Calculated properties

r2SCAN+rVV10 gives orthorhombic SrGe2 (strontium digermanide) (Pnma) a volume of the conventional unit cell of 637.7 Å³, a number of formula units Z of 8 and a volume per atom of 26.57 Å³.